Calculated properties

We ran DFT (r2SCAN) on Nd3Te4 [I4/mmm] and found that its fraction of the positive contribution to thermal expansion canceled by modes with negative Grüneisen parameters at room temperature (r2SCAN) is 5 % and its fully quasi-harmonic mean linear thermal expansivity at room temperature computed with r2SCAN is 11.1 ppm/°C.
We ran DFT (r2SCAN) on Ba6Sr2Au [Fm-3m] and found that its B_0 is 10 GPa.
When holes in K2PdF6 [P-3m1] is calculated with r²SCAN + spin-orbit coupling (remark: The holes are so heavy that they may hop rather than move in bands, which the calculation assumes), the thermoelectric power (TEP) at 900 K with doping of 1e+18 per cubic centimetre is 865 uV/K, the thermoelectric power (TEP) at 900 K with doping of 1e+19 per cubic centimetre is 666 uV/K, the thermoelectric power (TEP) at 900 K with doping of 1e+20 per cubic centimetre is 468 uV/K and the thermoelectric power (TEP) at 900 K with doping of 1e+21 per cubic centimetre is 268 uV/K.
We ran DFT (r2SCAN) on Rh3PdB2 [C2/m] and found that its real dielectric function ε_1(633 nm) is -7.4 and its imaginary part of the dielectric function at 633 nm is 19.